titanium iridium oxide TiIrO4 [Cmmm] by MACE-MPA-0 (machine-learned potential) -> unit-cell volume 133.1 Å³, number of formula units Z 2
V4C3N [Pm-3m] by GFN1-xTB (tight binding) -> unit-cell volume 69.21 Å³, number of atoms in the cell 8, volume per atom 8.652 Å³